We ran DFT (LDA) on AlBN2 (R3m) and found that its cell volume (hexagonal axes) is 95.61 Å³ and its number of formula units Z is 3.
When CrGeAl2 (I4/mmm) is calculated with WC, the volume of the unit cell is 115.2 Å³ and the number of formula units Z is 2.
When tetragonal Ta2ScLuO8 (I-4m2) is calculated with DFT-PBEsol, the volume of the conventional unit cell (Z = 2) is 322.2 Å³.
When HfNb2Ir9 (P-3m1) is calculated with AM05, the conventional cell volume (12 atoms) is 176.6 Å³.
When cubic WN2 (Fd-3m) is calculated with DFT (r2SCAN), the unit-cell volume (Z = 8) is 614.9 Å³.
We ran PET-OMat-S (machine-learned potential) on YRhSi (P4/nmm) and found that its cell volume V is 113.5 Å³ and its number of atoms in the cell is 6.
When tetragonal Pd3Co (P4/mmm) is calculated with SevenNet-l3i5 (machine-learned potential), the unit cell volume is 57.36 Å³ and the number of atoms in the cell is 4.
When spinel Sc2MgTe4 is calculated with r2SCAN+rVV10, the unit-cell volume is 1751 Å³, the number of atoms in the cell is 56 and the volume per atom is 31.27 Å³.
We ran DFT (r2SCAN) on hexagonal Ga2Ac (P6/mmm) and found that its cell volume V (Z = 1) is 78.15 Å³ and its volume per atom is 26.05 Å³.
We ran r2SCAN+rVV10 on C4H11NO2S (Pmn21) and found that its volume of the unit cell is 316.9 Å³ and its number of formula units Z is 2.
We ran DFT-PBEsol on orthorhombic Co3FeCr2Ta6 (Immm) and found that its unit cell volume (Z = 2) is 337.4 Å³ and its volume per atom is 14.06 Å³.
We ran PET-MAD-S 1.6 (machine-learned potential) on Hg4Te2SSe (Cm) and found that its unit cell volume is 505.5 Å³ and its number of formula units Z is 2.